| formula | symmetry | method | E_form [eV per atom] |
|---|---|---|---|
| InIrSr | Pnma | vdW-DF-cx | -0.37 |